Computed values

At the r2SCAN level, Sc4Rh2PtAu [R-3m] shows a reflection dip wavelength λ_dip of 480 nm and a reflectivity at the dip of 25 %. According to r2SCAN, Mg4Sn5 [I4/mmm] has a reflection dip wavelength λ_dip of 600 nm and a reflectivity at the dip of 77 %. According to r2SCAN+rVV10, SrLa2Se3 [Immm] has a reflection dip wavelength λ_dip of 450 nm and a reflectivity at the dip of 7 %. According to r2SCAN, TaNi7P2 [I4/mmm] has a reflection dip wavelength λ_dip of 510 nm and a reflectivity at the dip of 50 %. According to r2SCAN, Zr3Rh4In [Pmma] has a reflection dip wavelength λ_dip of 600 nm and a reflectivity at the dip of 40 %. At the r2SCAN level, MgRu2Al10 [Cmcm] shows a reflection dip wavelength λ_dip of 690 nm and a reflectivity at the dip of 54 %. At the r2SCAN level, La2Pd2Au [Cmmm] shows a reflection dip wavelength λ_dip of 490 nm and a reflectivity at the dip of 37 %. According to r2SCAN, Ca2Cu3Ga4Si [P-4m2] has a reflection dip wavelength λ_dip of 550 nm and a reflectivity at the dip of 50 %.